[r²SCAN] Zr2TiHfS6Se2 (Cm, monoclinic) (remark: doubtful: it includes the strain energy of another functional's geometry): energy relative to the composition-weighted average of HfZrS3Se and TiZrS3Se in their Pm forms = 3.816 meV/atom
[r2SCAN+rVV10] Ag3AuTe2 (P-1): elastic constant C11 = 88.4 GPa, elastic constant C12 = 51.3 GPa, elastic constant C13 = 38.1 GPa, elastic constant C22 = 54.5 GPa, elastic constant C23 = 14.4 GPa, elastic constant C33 = 53.1 GPa
[r²SCAN] GaAgHf (P-6m2, hexagonal): bulk modulus B0 = 129 GPa
[HSE06] strontium dioxide (C2/c, monoclinic): cell parameter a = 7.145 Å, unit-cell parameter b = 3.866 Å, unit-cell parameter c = 7.430 Å, density = 4.372 g/cc, mean nearest-neighbour distance = 1.826 Å, average distance from Sr to its 8 nearest neighbors = 2.558 Å [expt.: SrO2 (tetragonal, I4/mmm): density 4.7 g/cm³]
[r²SCAN] Cu2ZnSiS4 (Pmn21): maximum TSM electromechanical coupling k² = 0.5 %, maximum e31,f of a clamped film = 0.19 C m⁻², maximum energy harvesting figure of merit = 0.4 GPa
[vdW-DF3-opt2] Al3GaInN5 (R3m, rhombohedral), biaxially strained by +1.5% in the (0001) plane: calculated electronic band gap = 1.30 eV
[r²SCAN] BiPt3O6 (Cmmm): density of states at the Fermi level with spin-orbit coupling = 0.27 per eV per atom
[r2SCAN+U] PuInSrCl6 (P-31c, trigonal): Vzz(Sr) = 2.47 ×10²¹ V/m², asymmetry parameter of the electric field gradient at Sr = 0.10, magnitude of CQ(Sr) = 18.2 MHz, maximum strontium nuclear quadrupole resonance (NQR) frequency = 3.04 MHz, Vzz(In) = 0.66 ×10²¹ V/m², asymmetry parameter of the electric field gradient at In = 0.49
[r2SCAN+rVV10 with HSE06 band edges] NbAg3Se2S2 (Cmm2, orthorhombic), point defect W_Nb: zero-phonon line for electron capture in charge state +1 = 1.19 eV, structural relaxation energy after a defect of charge +1 captures an electron = 0.06 eV, emission peak energy for radiative electron capture in charge state +1 = 1.13 eV, emission bandwidth at 300 K for electron capture by a center of charge +1 = 0.13 eV
[r²SCAN] Al2Au2SeS3 (C2, monoclinic): hole effective mass at 18 degrees from the crystallographic a direction = 0.41 mₑ, effective hole mass parallel to b = 1.3 mₑ, hole effective mass at 18° from the normal to the ab plane = 2.4 mₑ
[PBEsol] TaBiBa2O6 (C2/m, monoclinic), point defect Ru_Ta, on 1 of 4 sublattice sites: substitution energy = 7.21 eV
[SevenNet-l3i5 (machine-learned potential)] (100)-oriented ZnCa2N2 surface (I4/mmm, tetragonal), film thickness 7.1 Å: γ_surf = 0.90 J/m²
[r²SCAN] Pt3Ni (I4/mmm, tetragonal): Re(ε) at 633 nm = -22, imaginary part of the dielectric function at 633 nm = 26
[r2SCAN+rVV10 shifted to the HSE06 gap] MnSb4S7 (C2/m, monoclinic): calculated absorption onset energy minus bandgap = 0.12 eV, E_onset (direct absorption, α = 10/μm) = 1.66 eV, linear absorption coefficient (direct transitions, 589 nm) = 26 per μm, ideal solar cell efficiency η (thickness L = 0.5 μm, direct absorption) = 30.3 %
[r²SCAN] Ag6CaBa2 (P6/mmm, hexagonal): enthalpy of formation = -0.25 eV/atom
[r²SCAN] YLiK2H6 (Fm-3m, cubic): density = 1.92 g/cc, ΔE vs. competing phases = 132 meV/atom, crystal binding energy relative to isolated atoms = 2.51 eV/atom